Calculated properties

DFT (PBEsol) predicts that the vanadium ruthenium niobium oxide VRuNb₂O₈ in Immm, #71 (remark: doubtful) has a unit-cell volume (24 atoms) of 261.6 Å³.

r2SCANh predicts that PbS2 in I4/mcm has a unit cell volume of 284.0 Å³ and a number of formula units Z of 4.

r2SCAN meta-GGA gives HgTe in F-43m a unit cell volume of 284.1 Å³ and a number of formula units Z of 4.

rSCAN gives Te in Pm-3m, #221 a cell volume V of 32.37 Å³ and a number of atoms in the cell of 1.

r2SCAN meta-GGA gives Ga₂In₅As₂Sb₅ in R3m, #160 a volume of the unit cell (hexagonal axes) of 1322 Å³ and a number of formula units Z of 3.

HSE06 hybrid DFT gives TaTiSi in I4/mmm a cell volume (Z = 4) of 185.9 Å³ and a volume per atom of 15.49 Å³.

r2SCAN meta-GGA gives Hf4CN2 in I4/mmm a unit cell volume (14 atoms) of 189.8 Å³.

r2SCAN+rVV10 predicts that the indium nitride InN has a cell volume V (4 atoms) of 61.84 Å³.

SevenNet-l3i5 (machine-learned potential) predicts that the potassium silver antimonide K₂AgSb in Cmcm, #63 has a volume of the conventional unit cell of 564.8 Å³ and a number of atoms in the cell of 16.

r2SCAN meta-GGA gives ZrTiGe2Si2 in F222 a cell volume of 388.5 Å³ and a number of atoms in the cell of 24.

vdW-DF-cx gives SmSCl in Pmmn a volume of the conventional unit cell of 164.6 Å³, a number of formula units Z of 2 and a volume per atom of 27.44 Å³.

r2SCAN+rVV10 predicts that the sodium vanadium sulfide Na₃VS₄ in P-43n, #218 has a volume of the unit cell (16 atoms) of 391.4 Å³.

r2SCAN meta-GGA gives the lutetium cadmium titanium oxide Lu₂CdTiO₆ in R3, #146 a unit-cell volume (hexagonal axes, Z = 3) of 383.1 Å³ and a volume per atom of 12.77 Å³.

r2SCAN meta-GGA predicts that half-Heusler ZrRuTe has a volume of the conventional unit cell (Z = 4) of 249.0 Å³.

r2SCAN+rVV10 gives TaW₂Se₄S₂ in R3m, #160 a conventional cell volume (hexagonal axes) of 545.9 Å³, a number of atoms in the cell of 27 and a volume per atom of 20.22 Å³.

r2SCAN meta-GGA gives the rubidium plutonium oxide Rb₂PuO₅ in P4/mmm, #123 a cell volume V of 168.1 Å³ and a number of atoms in the cell of 8.

TM gives Cs₂NaInBr₃Cl₃ in Fmm2, #42 a unit cell volume of 1242 Å³, a number of atoms in the cell of 40 and a volume per atom of 31.06 Å³.

rev-vdW-DF2 gives orthorhombic CuGeO₃ a volume of the unit cell (10 atoms) of 121.1 Å³.

rVV10 gives ZrSO in Pnma, #62 a conventional cell volume of 202.7 Å³, a number of formula units Z of 4 and a volume per atom of 16.89 Å³.

r2SCAN meta-GGA predicts that antiperovskite Ti₃InC has a unit cell volume (Z = 1) of 75.80 Å³.

MACE-MPA-0 (machine-learned potential) gives the scandium aluminum indium nitride Sc₂AlInN₄ in P2/m, #10 a cell volume of 178.6 Å³, a number of atoms in the cell of 16 and a volume per atom of 11.16 Å³.

HSE06+D3(BJ) predicts that AuHS in Aem2, #39 has a volume of the unit cell (12 atoms) of 208.7 Å³.

vdW-DF3-opt2 predicts that Hf4ZnSnN2 in P-6m2 has a unit cell volume of 127.6 Å³ and a number of formula units Z of 1.

r2SCAN+rVV10 predicts that TlSbO₂ in I-4, #82 has a unit cell volume (Z = 8) of 600.3 Å³.